First-principles data

r2SCAN meta-GGA run on tetragonal YPd₉Al₂ [P4/mmm] finished: G-modulus = 50.6 GPa, elastic modulus = 138 GPa, Poisson ratio = 0.36, ρ_calc = 9.88 g cm⁻³, inverse volume compressibility = 162 GPa, universal anisotropy = 1.6
r2SCAN meta-GGA run on rhombohedral YIr₁₂B₆ [R-3m] finished: plasma frequency = 2.67 eV, RMS Fermi velocity = 2.17 ×10⁵ m/s, ρλ = 16.7 ×10⁻¹⁶ Ω m², lowest plasma frequency ωp = 2.64 eV, plasma frequency along the direction where it is highest = 2.73 eV, figure of merit ρλ along the optimal transport axis = 16.0 ×10⁻¹⁶ Ω m²